Calculated properties

Crystal	Space group	Functional	Result
Zr4Zn3	P6/mmm	r2SCAN	Zr 4d PDOS per atom integrated over occupied states 3.3; occupied Zr 4d band centre relative to E<sub>F</sub> -1.28 eV; Zn 3d PDOS per atom integrated over occupied states 9.9; occupied Zn 3d band centre relative to E<sub>F</sub> -7.06 eV
PbPd<sub>2</sub>Er<sub>2</sub>	No. 127	r2SCAN	Pb 6p PDOS per atom integrated over occupied states 2.9; occupied Pb 6p band centre relative to E<sub>F</sub> -2.64 eV
MnPdAs	P-62m	r2SCAN	Mn 3d PDOS per atom integrated over occupied states 5.5; occupied Mn 3d band centre relative to E<sub>F</sub> -3.66 eV; Pd 4d PDOS per atom integrated over occupied states 9.2; occupied Pd 4d band centre relative to E<sub>F</sub> -3.75 eV; As 4s PDOS per atom integrated over occupied states 1.7; occupied As 4s band centre relative to E<sub>F</sub> -12.08 eV
SnUTl<sub>2</sub>Se<sub>4</sub>	No. 10	r2SCAN+rVV10	Tl 6s PDOS per atom integrated over occupied states 1.9; VBM-referenced center of mass of the occupied Tl 6s partial DOS -5.06 eV; Tl 6p PDOS per atom integrated over occupied states 0.9; U 6d PDOS per atom integrated over occupied states 2.4; U 5f PDOS per atom integrated over occupied states 2.9; VBM-referenced center of mass of the occupied U 5f partial DOS -0.90 eV
Sr2Pd3Ga4Al	P-4m2	r2SCAN	Pd 4d PDOS per atom integrated over occupied states 9.3; occupied Pd 4d band centre relative to E<sub>F</sub> -3.34 eV; Ga 4s PDOS per atom integrated over occupied states 1.3; occupied Ga 4s band centre relative to E<sub>F</sub> -6.38 eV; Ga 4p PDOS per atom integrated over occupied states 2.3; occupied Ga 4p band centre relative to E<sub>F</sub> -2.66 eV
Sc2MoPt9	P4/mmm	r2SCAN	Sc 3d PDOS per atom integrated over occupied states 1.8; occupied Sc 3d band centre relative to E<sub>F</sub> -3.40 eV; Mo 4d PDOS per atom integrated over occupied states 5.1; occupied Mo 4d band centre relative to E<sub>F</sub> -3.62 eV; Pt 5d PDOS per atom integrated over occupied states 8.9; occupied Pt 5d band centre relative to E<sub>F</sub> -3.73 eV
Cr2TiS4	Cm	r2SCAN	Cr 3d PDOS per atom integrated over occupied states 4.8; VBM-referenced center of mass of the occupied Cr 3d partial DOS -2.98 eV; Ti 3d PDOS per atom integrated over occupied states 2.7; VBM-referenced center of mass of the occupied Ti 3d partial DOS -3.17 eV; S 3p PDOS per atom integrated over occupied states 4.7; VBM-referenced center of mass of the occupied S 3p partial DOS -4.44 eV
CuPd<sub>3</sub>Y<sub>4</sub>	No. 25	r2SCAN	Y 4d PDOS per atom integrated over occupied states 2.0; occupied Y 4d band centre relative to E<sub>F</sub> -2.12 eV; Pd 4d PDOS per atom integrated over occupied states 9.3; occupied Pd 4d band centre relative to E<sub>F</sub> -3.47 eV; Cu 3d PDOS per atom integrated over occupied states 9.7; occupied Cu 3d band centre relative to E<sub>F</sub> -3.22 eV